DFT results

Within r²SCAN + SOC, C32H16Cl2GeN8 (P-1) is found to have a VB spin splitting of 0.00 meV, an α (VB spin splitting) of 0.00 eV Å, a SOC-induced conduction-band spin splitting of 0.00 meV and a spin-splitting coefficient α for conduction electrons of 0.00 eV Å. Within r2SCAN, FeMnS3 (P2_1/m) is found to have a closest Fe–S contact distance of 2.31 Å and a closest Mn–S contact distance of 2.33 Å. Within the Boltzmann equation for a metal (on r²SCAN's electron-phonon coupling, with PBEsol's spin-orbit correction), Zn2PtBa (Cmcm) is found to have a r2SCAN electron mean free path at 300 K, including any spin-orbit correction of 5.7 nm, a phonon contribution to the electrical resistivity at 300 K at the r2SCAN level, with any spin-orbit coupling (SOC) correction included of 38.33 micro-ohm cm, a r2SCAN resistivity of a square wire of width 8 nm at 300 K, including any spin-orbit correction of 39.1 micro-ohm cm, a τ_Drude(300 K) of 8.7 fs, a resistivity along the most resistive direction divided by that along the least resistive (r²SCAN, any spin-orbit correction included) of 3.06 and a r2SCAN electron-phonon resistivity at 300 K in the lowest-resistivity direction, including any SOC correction of 27.66 micro-ohm cm. AlGa4P2N2Sb (Imm2) was studied in HSE06 (remark: doubtful: the cell and its end members may not have kept one structure), where its mixing enthalpy with respect to Imm2 Ga4AlP4Sb and Imm2 Ga4AlN4Sb equals 79.69 meV atom⁻¹. The (211) facet of α-MnF4 (F-terminated, with F and 3 F beneath) was studied in r²SCAN+U, where its occupied surface-state energy relative to the VBM equals 0.46 eV, its empty surface state depth below EC equals 0.50 eV and its mean of the two principal surface stresses (tension positive) equals -0.4 N/m. SnRu2Y2 (C2/c) was studied in r2SCAN, where its colour parameter L* equals 79, its CIELAB a* equals 2, its b* (CIELAB color) equals 0.00 and its CIE 1976 a,b chroma equals 2. Within r2SCAN, Be2CuNi3 (P4/mmm) is found to have an interband ε2 at 0.5 eV of 43, an interband ε2 at 0.75 eV of 46, an interband ε2 at 1 eV of 36, an interband ε2 at 1.25 eV of 33, an interband ε2 at 1.5 eV of 32 and an interband ε2 at 2 eV of 19. PtMnS4 (C2/m) (T = 300 K) was studied in r²SCAN+rVV10, where its lattice thermal conductivity along the a axis equals 11 W m⁻¹ K⁻¹, its lattice thermal conductivity κl in the b direction equals 74 W m⁻¹ K⁻¹ and its κL,c equals 39 W m⁻¹ K⁻¹. Sc2CaO4 (Fd-3m) was studied in HSE06, where its theoretical direct gap Eg,dir equals 5.802 eV. Within r2SCAN, Tb2Te4O11 (C2/c) (T = 300 K) is found to have a phonon thermal conductivity in the a direction inside one 100 nm grain of 2.4 W m⁻¹ K⁻¹, an intragranular κ_lat along the b axis (grain size 100 nm) of 1.8 W m⁻¹ K⁻¹ and a lattice thermal conductivity along the c axis within a single 100 nm grain of 1.6 W m⁻¹ K⁻¹. CuC10N3H9Cl2 (C2) was studied in r²SCAN+rVV10 shifted to the HSE06 gap, where its theoretical onset–gap separation (E_onset − E_gap) equals 0.06 eV, its direct optical absorption onset E_onset at 10 μm⁻¹ equals 4.42 eV, its coefficient of direct absorption for 589 nm light equals 0.00 per μm and its ideal solar conversion efficiency of a 0.5 micron thick PV cell without phonon-assisted absorption equals 7.1 %. Within r2SCAN, IrMg2Ca (Pnma) is found to have an average Ca Bader charge of 1.30 e, an average Mg Bader charge of 1.34 e and an average Ir Bader charge of -3.97 e.